We ran r2SCAN+rVV10 on the (010) surface of SiNF (space group Pmn21) (F termination above Si, from the bulk band edges) and found that its E_vac − E_VBM is 8.49 eV.
When the (010) surface of ZnBeS2 (space group Pmn21) (thickness t = 21.7 Å) is calculated with HSE12s, the E_vac − E_VBM is 6.71 eV.